Formula & Symmetry & Method & Result \\
\hline
hafnium silicon selenide & P4/nmm & PET-MAD-S 1.6 (machine-learned potential) & cell volume 110.7 Å³; number of atoms in the cell 6 \\
8H-ZnS & P63mc & DFT-PBEsol & cell volume (16 atoms) 307.8 Å³ \\
PbGeSi₄N₈ & F4̄3m & DFT-PBE & cell volume (56 atoms) 551.3 Å³ \\
Sc₂YLaGe₂O₁₀ & C2 & DFT-r2SCAN & cell volume 418.5 Å³; number of atoms in the cell 32 \\